DFT results

HSE06 gives Y3Mg2NbN6 in C2/m a computed band gap of 1.19 eV. r2SCAN predicts that the (110) surface of TaSi in Immm (ending in Si over 2 Ta) has a work function of 4.86 eV. r2SCAN with HSE06's shift predicts that amorphous Ge-Sb-S-Se (25 at.% Sb, 21 at.% S and 15 at.% Se, balance Ge) (remark: a learned potential made the glass) has a refractive index at 1550 nm of 4.147. HSE06 gives the point defect Ga_In in CsCl-type RhIn in Pm-3m (1 in every 16 substituted) a density of states within about 0.4 eV of the Fermi level of 0.397 states/eV per atom. PBEsol predicts that a Nb3W(210) slab in Fm-3m has a surface energy of 2.90 J/m². HSE06 gives Li2MgTiO4 in I-4m2 a computed least direct gap of 3.53 eV and a computed band gap with spin-orbit coupling of 3.47 eV. r2SCAN+rVV10 gives KGdAuSe3 in Cmcm a log moment slope with log volume of 0.21 and a hydrostatic bulk modulus of 26.8 GPa. r2SCAN gives Y5MgCu4 in P4/mmm a bulk modulus of 63 GPa. HSE06 predicts that SrAg2O2 in P-3m1 has a lowest optical phonon at the zone centre (negative if imaginary) of 77.00 cm⁻¹. r2SCAN+rVV10 gives Pt2Se3 in R-3m a vibrational free energy (50 K) of 29 meV/atom, a vibrational free energy (100 K) of 25 meV/atom, a vibrational free energy (200 K) of 5 meV/atom, a vibrational free energy (298 K) of -26 meV/atom, a vibrational free energy (600 K) of -164 meV/atom and a vibrational free energy (1000 K) of -406 meV/atom. r2SCAN+rVV10 predicts that ordered In0.75Al0.25Sb in I-42m (remark: without LO-TO splitting) has a highest zone-center phonon frequency of 305 cm⁻¹. r2SCAN with HSE06 band edges predicts that N on O's site in Sc2WO6 in P42/mnm (site 8j at 0.31 0.31 0.35) has an emission width at 300 K (electron capture at charge 0) of 0.74 eV. r2SCAN gives Sc2MgPd4Al in R-3m an elastic constant (C11) of 188 GPa, an elastic constant (C12) of 98.1 GPa, an elastic constant (C13) of 89.1 GPa, an elastic constant (C33) of 196 GPa, an elastic constant (C44) of 34.4 GPa and an elastic constant (C14) of -12.7 GPa. DD-r2SCANH with spin-orbit coupling gives CsSrBi in P4/nmm an excess of the least direct gap over the band gap by DD-r2SCANH of 0.00 eV. r2SCAN predicts that Pt2Cu3 in C2/m has an interband ε2 (3 eV) of 12 and an interband ε2 (5 eV) of 5.2. r2SCAN predicts that the (211) surface of V3Te in Pm-3n has a work function of 3.84 eV. r2SCAN gives TaNbNi4Ir2 in Amm2 an elastic constant (C44) of 127 GPa, an elastic constant (C55) of 82.1 GPa and an elastic constant (C66) of 97.6 GPa. r2SCAN predicts that Ti2Si2AsSe in P4mm has a field gradient Vzz (Se) of 1.98 ×10²¹ V/m² and a field gradient's asymmetry (Se) of 0.00. r2SCAN+rVV10 predicts that a Sr3GaAlP4(001) slab in C2 has a surface energy of 0.80 J/m². r2SCAN+rVV10 shifted to the HSE06 gap gives Ba2YInTe5 in Cmc2_1 a refractive index at 589 nm (along a) of 3.19, a refractive index at 589 nm (along b) of 2.93 and a refractive index at 589 nm (along c) of 3.23. r2SCAN predicts that Nb5B6 in Cmmm has a plasma energy (a) of 5.3 eV, a plasma energy (b) of 5.1 eV and a plasma energy (c) of 4.8 eV. r2SCAN+rVV10 gives amorphous Te-Se-Sb (37 at.% Se and 9 at.% Sb, balance Te) (remark: a learned potential made the glass) a harmonic heat capacity (100 K) of 0.187 J/(g K), a harmonic heat capacity (150 K) of 0.207 J/(g K), a harmonic heat capacity (200 K) of 0.216 J/(g K), a harmonic heat capacity (250 K) of 0.220 J/(g K), a harmonic heat capacity (300 K) of 0.223 J/(g K) and a harmonic heat capacity (400 K) of 0.225 J/(g K). r2SCAN with HSE06 band edges gives the point defect V_Cl in Na3OCl in Pm-3m a unpaired electrons (charge +1) of 0.00, a unpaired electrons (charge 0) of 1 and a unpaired electrons (charge -1) of 0.00. HSE06 predicts that a V2O3(011) slab in Iba2 (outermost layer O, subsurface VO, O and 2 V, from the bulk band edges) has a surface ionization energy of 5.05 eV.